Computed values

r²SCAN gives orthorhombic ZrTi2Te in Cmcm, #63 a 5p-projected electron count per Te site in the occupied bands of 4.3 and a band center ε_5p − E_F of occupied Te states of -5.43 eV. r²SCAN predicts that tetragonal Nb3Pd2 in I4/mmm, #139 has a 4d-projected electron count per Nb site in the occupied bands of 4.2, a band center ε_4d − E_F of occupied Nb states of -2.06 eV, a 4d-projected electron count per Pd site in the occupied bands of 9.1 and a band center ε_4d − E_F of occupied Pd states of -3.67 eV. r²SCAN gives CrMn2Ni9 in P4/mmm a 3d-projected electron count per Cr site in the occupied bands of 5.2, a band center ε_3d − E_F of occupied Cr states of -2.15 eV, a 3d-projected electron count per Mn site in the occupied bands of 5.7, a band center ε_3d − E_F of occupied Mn states of -2.56 eV, a 3d-projected electron count per Ni site in the occupied bands of 8.8 and a band center ε_3d − E_F of occupied Ni states of -2.18 eV. r²SCAN predicts that tetragonal PrRu2Ge2 in I4/mmm, #139 has a 5d-projected electron count per Pr site in the occupied bands of 2.0, a band center ε_5d − E_F of occupied Pr states of -2.54 eV, a 4d-projected electron count per Ru site in the occupied bands of 7.5, a band center ε_4d − E_F of occupied Ru states of -2.19 eV, a 4s-projected electron count per Ge site in the occupied bands of 1.3 and a band center ε_4s − E_F of occupied Ge states of -9.18 eV. r2SCAN+U predicts that monoclinic PbV6O11 in C2/m, #12 has a 2p-projected electron count per O site in the occupied bands of 5.0 and a band center ε_2p − E_F of occupied O states of -4.76 eV. r²SCAN predicts that sodalite-type Sr4Al6O12Te has a 5p-projected electron count per Te site in the occupied bands of 5.3 and an occupied Te 5p band centre relative to the VBM of -0.09 eV. r2SCAN+rVV10 predicts that monoclinic C10H12ClN3O3S in Cc, #9 has a 2p-projected electron count per C site in the occupied bands of 2.8, an occupied C 2p band centre relative to the VBM of -4.48 eV, a 1s-projected electron count per H site in the occupied bands of 0.6, an occupied H 1s band centre relative to the VBM of -5.66 eV, a 2p-projected electron count per O site in the occupied bands of 4.5 and an occupied O 2p band centre relative to the VBM of -3.72 eV. r²SCAN predicts that orthorhombic Bi4Cu4Se9 in Pnma, #62 has a 6s-projected electron count per Bi site in the occupied bands of 2.0, an occupied Bi 6s band centre relative to the VBM of -10.97 eV, a 6p-projected electron count per Bi site in the occupied bands of 2.4, a 3d-projected electron count per Cu site in the occupied bands of 9.8, an occupied Cu 3d band centre relative to the VBM of -2.11 eV and a 4p-projected electron count per Se site in the occupied bands of 4.6.